First-principles data

triclinic CaCd23Be6Se30 (space group P1, No. 1)
functional: HSEsol
unit cell volume (Z = 1): 1520 Å³
volume per atom: 25.34 Å³

trigonal Re2AgB3 (space group P-3m1, No. 164)
functional: r2SCAN+rVV10
unit cell volume: 393.1 Å³
number of formula units Z: 6

cubic Al4Sb3P (space group P-43m, No. 215)
functional: PET-OMAD-S (machine-learned potential)
unit cell volume: 213.4 Å³
number of atoms in the cell: 8

monoclinic Rh3VAs4 (space group Pm, No. 6)
functional: MACE-MPA-0 (machine-learned potential)
unit cell volume (8 atoms): 127.5 Å³

rhombohedral BaCuZn2 (space group R3m, No. 160)
functional: MACE-MPA-0 (machine-learned potential)
unit cell volume (hexagonal axes, 12 atoms): 292.1 Å³
volume per atom: 24.34 Å³

monoclinic NaNCO (space group Cm, No. 8)
functional: MACE-MPA-0+D3(BJ) (machine-learned potential)
unit cell volume (Z = 2): 114.0 Å³

tetragonal CdAgPt2In2 (space group P-4m2, No. 115)
functional: BEEF-vdW
unit cell volume: 136.7 Å³
number of formula units Z: 1

tetragonal Mg4Zn2As2Te3 (space group I-4m2, No. 119)
functional: r2SCAN+rVV10
unit cell volume (22 atoms): 604.3 Å³
volume per atom: 27.47 Å³

orthorhombic Hf3ZrN4 (space group Cmmm, No. 65)
functional: SevenNet-0 (machine-learned potential)
unit cell volume: 189.5 Å³
number of formula units Z: 2
volume per atom: 11.85 Å³

triclinic C9H5F3MoO3 (space group P1, No. 1)
functional: r2SCAN+D3(BJ)-ATM
unit cell volume (Z = 1): 248.6 Å³

monoclinic Co8Ge3As5 (space group Pm, No. 6)
functional: r²SCAN
unit cell volume (16 atoms): 207.5 Å³

cubic Rb2PoCl6 (space group Fm-3m, No. 225)
functional: MS-B86bl
unit cell volume: 1337 Å³
number of formula units Z: 4